Calculations on TiMnLiO4 in P4322 with r²SCAN+U yield a conventional cell volume (Z = 4) of 296.8 Å³ and a volume per atom of 10.60 Å³.
With GGA-PBE, we obtain for MnWB8 in P2/m a conventional cell volume (10 atoms) of 80.20 Å³ and a volume per atom of 8.020 Å³.
With r²SCAN+rVV10, we obtain for PuSrTl2S4 in P2/m a conventional cell volume of 219.2 Å³ and a number of formula units Z of 1.
Calculations on W2NiAl5 in P4/mmm with EAM (force field) yield a conventional cell volume (8 atoms) of 128.7 Å³.
Calculations on In2Al3N3P2 in R3m with PET-OMAD-S (machine-learned potential) yield a conventional cell volume (hexagonal axes) of 474.1 Å³ and a number of atoms in the cell of 30.
Calculations on LuAgO in P4/nmm with WC yield a conventional cell volume of 101.4 Å³ and a number of atoms in the cell of 6.
With HSE06+D3, we obtain for Cu2GeO4 in I41/a a conventional cell volume (28 atoms) of 320.0 Å³ and a volume per atom of 11.43 Å³.
Calculations on Zn2Mg2SSe3 in P3m1 with PET-OMAD-S (machine-learned potential) yield a conventional cell volume of 186.7 Å³ and a number of formula units Z of 1.
With GGA-PBEsol, we obtain for ScAuGa in P-6m2 a conventional cell volume (Z = 1) of 53.68 Å³.
Calculations on Al2CdS4 in P-42c with r²SCAN yield a conventional cell volume (14 atoms) of 319.5 Å³ and a volume per atom of 22.82 Å³.
With r²SCAN, we obtain for IrNi8 in I4/mmm a conventional cell volume of 198.9 Å³, a number of atoms in the cell of 18 and a volume per atom of 11.05 Å³.
With GGA-PBE, we obtain for ZnMgTe2 in P3m1 a conventional cell volume of 128.0 Å³ and a number of formula units Z of 1.
Calculations on Cd10Mg4SiTe16 in I-42m with r²SCAN+rVV10 yield a conventional cell volume of 2110 Å³, a number of atoms in the cell of 62 and a volume per atom of 34.04 Å³.
With MACE-MPA-0 (machine-learned potential), we obtain for AlIn2BSb4 in Amm2 a conventional cell volume of 476.6 Å³, a number of formula units Z of 2 and a volume per atom of 29.79 Å³.
With r²SCAN, we obtain for In2GaAsSb2 in I-4m2 a conventional cell volume of 369.8 Å³ and a number of atoms in the cell of 12.
Calculations on C10H12P2O8S2 in P-1 with HSE06+D3(BJ) yield a conventional cell volume of 384.9 Å³ and a number of atoms in the cell of 34.
Calculations on Ga4V2Ti in I4/mmm with GGA-PBEsol yield a conventional cell volume of 202.1 Å³ and a number of formula units Z of 2.
Calculations on GaLaBaO4 in I4mm with CHGNet 0.3.0 (machine-learned potential) yield a conventional cell volume of 203.9 Å³ and a number of formula units Z of 2.
With r²SCAN+rVV10, we obtain for In4BaTe7 in Pmn21 a conventional cell volume (Z = 2) of 891.8 Å³ and a volume per atom of 37.16 Å³.
Calculations on Ba3HfPb2O9 in P4/mmm with r²SCAN yield a conventional cell volume of 230.0 Å³ and a number of formula units Z of 1.
With r²SCAN, we obtain for NiZnTa in P63/mmc a conventional cell volume of 83.15 Å³, a number of formula units Z of 2 and a volume per atom of 13.86 Å³.
Calculations on rutile HfO2 with r²SCAN yield a conventional cell volume of 75.38 Å³ and a number of formula units Z of 2.
Calculations on Zr5C2N3 in C2/m with r²SCAN yield a conventional cell volume (Z = 2) of 249.6 Å³ and a volume per atom of 12.48 Å³.
With MEAM (force field), we obtain for CoMn in R-3m a conventional cell volume (hexagonal axes) of 69.07 Å³ and a number of formula units Z of 3.